Computed values

vdW-DF3-opt2 predicts that TiZn$_{2}$ in P$\bar{3}$m1 has a cell volume V of 87.54 Å³ and a number of atoms in the cell of 6. SG4 gives Ti$_{3}$Ni$_{3}$In$_{2}$Ga in Amm2 a cell volume V (18 atoms) of 268.0 Å³ and a volume per atom of 14.89 Å³. HSEsol gives MgHg4S3Te2 in R3m a cell volume V (hexagonal axes) of 845.2 Å³ and a number of formula units Z of 3. MACE-MPA-0 (machine-learned potential) predicts that β-tridymite SiO$_{2}$ has a cell volume V of 207.5 Å³ and a number of formula units Z of 4. DFT-LDA predicts that MgZn$_{2}$S$_{3}$ in Cc has a cell volume V (24 atoms) of 473.1 Å³. hybrid DFT (HSE06) gives KNi$_{2}$F$_{6}$ in I$\bar{4}$m2 a cell volume V of 237.8 Å³ and a number of atoms in the cell of 18. r2SCAN+U predicts that NiCr2O7 in C2/c has a cell volume V (40 atoms) of 524.4 Å³. r2SCAN+D3(BJ) predicts that Hf$_{2}$ZrS$_{6}$ in P$\bar{3}$m1 has a cell volume V of 202.3 Å³ and a number of atoms in the cell of 9.